Computed values

Q: What does r2SCAN give for a F–vacancy defect pair (FO–VHf) in baddeleyite-type HfO₂ (remark: the host may rearrange around F_O–v_Hf(+2); a lower state of F_O–v_Hf(+2) may be missing; v_Hf(+1) can rearrange into a lower defect; the host may rearrange around v_Hf(+1); a lower state of v_Hf(+1) may be missing)?
A: The binding energy (positive if they attract) (F_O(+1) + v_Hf(+1) → F_O–v_Hf(+2)) is 0.24 eV.

Task: estimate the HSE06 result for a Re–vacancy defect pair (ReW–VW) in tungstenite (WS₂) [P6₃/mmc] (remark: Re_W–v_W(-3) may not be converged; the donor level of Re_W is probably too deep; v_W(-3) may not be converged).
Answer: binding energy (positive if they attract) (Re_W(0) + v_W(-3) → Re_W–v_W(-3)) 1.31 eV

Q: What does HSE06 give for a S–H defect pair (S_P–Hᵢ) in InP?
A: The binding energy (positive if they attract) (Fermi level at the valence band's top) is -0.41 eV, the binding energy (positive if they attract) (Fermi level at mid-gap) is -0.41 eV, the binding energy (positive if they attract) (Fermi level at the conduction band's bottom) is 0.58 eV and the binding energy (positive if they attract) (between neutral defects) is 0.63 eV.

Q: What does r2SCAN give for a C–In defect pair (CGa–InGa) in GaN?
A: The binding energy (positive if they attract) (C_Ga(+2) + In_Ga(0) → C_Ga–In_Ga(+2)) is 0.48 eV and the binding energy (positive if they attract) (C_Ga(+1) + In_Ga(0) → C_Ga–In_Ga(+1)) is 0.22 eV.

Task: estimate the r2SCAN result for F on O's site next to a vacancy of Hf in HfZrO4 [Pc] (an ordered alloy) (remark: the host may rearrange around F_O–v_Hf(0); F_O–v_Hf can rearrange into a lower defect; the host may rearrange around v_Hf(-1); v_Hf can rearrange into a lower defect).
Answer: binding energy (positive if they attract) (F_O(+1) + v_Hf(-1) → F_O–v_Hf(0)) 0.88 eV

Q: What does PBE0 give for a F–N defect pair (FO–NO) in zircon-type ZrSiO₄ (remark: the host may rearrange around F_O–N_O(-2); the host may rearrange around F_O(-1))?
A: The binding energy (positive if they attract) (F_O(-1) + N_O(-1) → F_O–N_O(-2)) is -0.19 eV.

Q: What does HSE06 give for a N–Si defect pair (NO–SiLa) in hexagonal La₂O₃ [P3̄m1] (remark: N_O–Si_La(+5) may not be converged; N_O(+4) may not be converged)?
A: The binding energy (positive if they attract) (N_O(+4) + Si_La(+1) → N_O–Si_La(+5)) is 0.72 eV.

Task: estimate the HSE06 result for a H–O defect pair (Hᵢ–Oᵢ) in c-In₂O₃.
Answer: binding energy (positive if they attract) (H_i(+1) + O_i(0) → H_i–O_i(+1)) 0.15 eV

Task: estimate the r2SCAN result for Ca on Al's site next to a vacancy of Al in wurtzite AlN [P63mc] (remark: the host may rearrange around Ca_Al–v_Al(-1); Ca_Al–v_Al can rearrange into a lower defect; v_Al can rearrange into a lower defect).
Answer: binding energy (positive if they attract) (Ca_Al(-1) + v_Al(0) → Ca_Al–v_Al(-1)) 0.14 eV

Task: estimate the HSE06 result for a P–vacancy defect pair (PSi–VSi) in zircon-type HfSiO₄ (remark: P_Si–v_Si can rearrange into a lower defect; v_Si can rearrange into a lower defect).
Answer: binding energy (positive if they attract) (P_Si(+1) + v_Si(-1) → P_Si–v_Si(0)) 0.35 eV

Task: estimate the r2SCAN result for a Sn–vacancy defect pair (SnGa–VIn) in monoclinic ZnGaInO₄ [P2/m] (modeled as an ordered alloy) (remark: the host may rearrange around Sn_Ga–v_In(+1); Sn_Ga–v_In can rearrange into a lower defect; the host may rearrange around v_In(0)).
Answer: binding energy (positive if they attract) (Sn_Ga(+1) + v_In(0) → Sn_Ga–v_In(+1)) 0.20 eV

Q: What does HSE06 give for an O–vacancy defect pair (OAs–VAs) in AlAs (remark: the host may rearrange around O_As–v_As(-1); O_As–v_As can rearrange into a lower defect)?
A: The binding energy (positive if they attract) (Fermi level at the conduction band's bottom) is 0.54 eV.